DFT results

formula	symmetry	theory	result
Mg₄S₆Si	Cc	DFT-r2SCAN	nearest neighbours (Si–S) 2.10 Å; nearest neighbours (Mg–S) 2.45 Å
AsAu	I4/mmm	LAK	density of states within about 0.2 eV of the Fermi level 0.329 states/eV per atom; mean Fermi velocity 11.38 10⁵ m/s